DFT results

According to HSE06 + spin-orbit coupling, conduction electrons in monoclinic Ba2ZnSi2O7 (C2/c) has a maximum PF/τ at 300 K of 2.7 ×10¹⁰ W/(m K² s), a maximum PF/τ at 600 K of 7.5 ×10¹⁰ W/(m K² s) and a maximum PF/τ at 900 K of 13 ×10¹⁰ W/(m K² s). According to r2SCAN+SOC, monoclinic ordered Ba0.5Sr0.5Au2AgZn2 (C2/m) (at 3 GPa) has an electronic density of states near the Fermi level (within about 0.4 eV) of 0.324 states/eV per atom.